Calculations on Bi₄Nb₂O₁₁ (P1̄, #2) with DFT (r2SCAN) yield an ε_s of 84. With r2SCAN+rVV10, we obtain for Bi3Te2S (P-3m1) (at 300 K) a lattice heat conductivity of 1.0 W/mK, a k_L (no isotope scattering) of 1.0 W/mK, a lattice thermal conductivity at a grain size of 100 nm of 0.87 W/mK, a phonon thermal diffusivity of 0.82 mm²/s, a ρc_v of 1.25 MJ/(m³ K) and a heat-capacity-weighted mean anharmonic linewidth relative to frequency (%) of 3.5. Calculations on K3CrO4 (Fmm2) with r2SCAN+U yield a n(K 3p) per atom summed over filled states of 5.9, a VBM-referenced center of mass of the occupied K 3p partial DOS of -14.20 eV, a n(Cr 3d) per atom summed over filled states of 3.9, a VBM-referenced center of mass of the occupied Cr 3d partial DOS of -4.86 eV, a n(O 2p) per atom summed over filled states of 5.0 and a VBM-referenced center of mass of the occupied O 2p partial DOS of -3.76 eV. Calculations on Ag₂CdSiTe₃Se (Cm, #8) with r2SCAN+rVV10 yield an enthalpy of formation of -0.2 eV/atom.